crystal  functional  shortest interfacial contact distance [Å]  interface dipole potential step ΔV [eV]
Fm-3m TaN(100) on Imma MgB7(010)  r2SCAN+rVV10  1.97  -0.73
P4/mmm TiAl(001) on Ia-3 In2O3(110)  r2SCAN+rVV10  1.87  0.53
cubic Au(110) grown on orthorhombic LaScO3(001)  r2SCAN+rVV10  2.15  0.81
cubic ThN(100) grown on rhombohedral Sb2Te3(0001)  r2SCAN+rVV10  2.57  -1.88
cubic Al(111) grown on triclinic Nb2Se9(010), coincidence cell 2  r2SCAN+rVV10  2.44  -1.27
cubic TiRe(100) grown on tetragonal AlInP2(100) [zincblende (110)]  r2SCAN+rVV10  2.36  -0.260
I4/mmm TiAl3(101) on F-43m CdTe(110)  r2SCAN+rVV10  2.57  0.29
I4/mmm TiAl3(112) on P3121 AlPO4(10-10)  r2SCAN+rVV10  1.94  -0.62